First-principles data

With r2SCAN+rVV10, we obtain for rhombohedral strontium dithionate (R3) a compression modulus of 11 GPa.

Calculations on monoclinic Co3AlO6 (C2/m) with r2SCAN+U yield a density of electronic states at ε_F of 0.13 per eV per atom.

With GGA-PBEsol, we obtain for rhombohedral MgSnTe2 (R-3m) a single-crystal elastic constant C33 of 70.06 GPa, a single-crystal elastic constant C44 of 32.56 GPa, a VRH Poisson's ratio of 0.281, a longitudinal acoustic velocity (polycrystalline average) of 3.740 km s⁻¹, an isotropic aggregate V_S of 2.065 km s⁻¹ and a Debye temperature (elastic) of 223.8 K.

Calculations on rhombohedral Bi2InTe4 (R-3m) with PBEsol with spin–orbit coupling yield a superconducting pairing gap of 1.3 meV, a relative spread of the superconducting gap of 15 %, a London magnetic penetration depth of 82 nm, a coherence length in the superconducting state of 33 nm, a renormalized Sommerfeld coefficient γ_0(1 + λ_ep) of 27 mJ/(K² mol of formula units) and a N(E_F) for both spins of 0.74 per eV per atom.

Calculations on Cu2MgSn3S8 (R-3m) with r²SCAN yield a conduction-band effective mass of 0.22 m₀.

Calculations on the amorphous B0.6Ga0.4O1.5/GaP heterojunction with r2SCAN with hybrid band edges (remark: a learned potential made the glass; this method failed its lab check) yield a CBO (B0.6Ga0.4O1.5 relative to GaP) of 1.492 eV and a VBO (barrier for holes) of 3.618 eV.

Calculations on trigonal SrIn2Ge6As2 (P-3m1) with r2SCAN with spin-orbit coupling yield a signed inversion gap at the r2SCAN level (positive if normal, negative if inverted) of -0.10 eV.

With r2SCAN+rVV10, we obtain for trigonal Y2ScS3 (P-3m1) a net magnetic moment μ of 0.00 Bohr magnetons per atom.

With r2SCAN+rVV10, we obtain for the TiSi2(001) [Fddd]/AlB2-type YSi2(11-20) interface a work of separation W_sep of 1.97 J/m2, a shortest interfacial contact distance of 2.42 Å and a contact potential across the interface of 0.07 eV.

Calculations on tetragonal CrPt2Cd (P4/mmm) (on the lattice of CrPt2Ag) with SevenNet-l3i5 (machine-learned potential) yield a G_H of 72.41 GPa, an aggregate Young's modulus Y (VRH) of 198.3 GPa, a VRH Poisson's ratio of 0.369, a longitudinal acoustic velocity (polycrystalline average) of 4.870 km s⁻¹, an isotropic aggregate V_S of 2.216 km s⁻¹ and a Debye temperature (elastic) of 297.6 K.

With r²SCAN, we obtain for Ba6La2Ga4O15 (Cc) an energy above the hull (EAH) of 0.0 meV per atom, a cohesive energy of 5.57 eV atom⁻¹ and a mass density of 6.23 g/cc.

Calculations on Zr4Au3In (P4/mmm) with r²SCAN yield an elastic stiffness C11 of 145 GPa, an elastic stiffness C12 of 80.9 GPa, an elastic stiffness C13 of 108 GPa, an elastic stiffness C33 of 185 GPa, an elastic stiffness C44 of 74.0 GPa and an elastic stiffness C66 of 44.7 GPa.

Calculations on hexagonal Ca4CuP3 (P63/mmc) with r²SCAN yield a mean polar LO phonon energy of 34 meV.

Calculations on a (010) slab of orthorhombic Sc3MgAl (Cmcm) with RPBE yield a C adsorption energy (RPBE) of 0.69 eV.

With GAM, we obtain for tetragonal CuCd2ScTe4 (I-42m) (remark: without LO-TO splitting) a highest Γ-point phonon frequency of 212 cm-1.

Calculations on monoclinic CsCoF3 (C2/m) with r2SCAN+U yield an electron occupation of the 5p subshell per cesium atom of 6.0, a VBM-referenced center of mass of the occupied Cs 5p partial DOS of -6.31 eV, an electron occupation of the 3d subshell per cobalt atom of 7.1, a VBM-referenced center of mass of the occupied Co 3d partial DOS of -2.25 eV, an electron occupation of the 2p subshell per fluorine atom of 5.8 and a VBM-referenced center of mass of the occupied F 2p partial DOS of -3.42 eV.